Formula  Space group  Functional  Heat capacity Cv at 50 K [J/(mol K)]  Heat capacity Cv at 100 K [J/(mol K)]  Heat capacity Cv at 200 K [J/(mol K)]  Heat capacity Cv at 298 K [J/(mol K)]  Heat capacity Cv at 600 K [J/(mol K)]  Heat capacity Cv at 1000 K [J/(mol K)]
CaGeSr  Pnma  r2SCAN  31.5  56.7  69.3  72.3  74.1  74.7
Ag₃CsSm₂Te₅  Cmcm  r2SCAN+rVV10  164  235  264  270  273  274
Ba₂MgSe₃  Pnma  r2SCAN+rVV10  66.0  111.0  136.8  143.4  148.2  148.8
GaInTe₄Zn  I4̄  r2SCAN+rVV10  80.5  133.0  161.7  168.7  172.9  174.3
HgP2  R3m  r2SCAN+rVV10  30.3  43.5  59.4  66.6  72.6  74.1
Si₄Ti₅  Pnma  r2SCAN  17.1  79.2  160.2  190.8  215.1  221.4
CuO₅RhSr₂  Cmc2₁  r2SCAN  35.1  85.5  153.0  184.5  212.4  220.5
HfMn6Ge6  P6/mmm  r2SCAN  62  177  272  298  317  322
SrMnSbF  P4/nmm  r2SCAN  32.4  66.4  88.8  94.4  98.4  99.2
F₆Mn₃S₂Si  C2  r2SCAN+U  54  121  204  244  282  293
spinel ZnCr2S4  Fd-3m  r2SCAN  22.4  72.1  132.3  153.3  168.7  172.2
Ba₂Cs₂S₆U  C2/m  r2SCAN+rVV10  110  188  244  260  271  273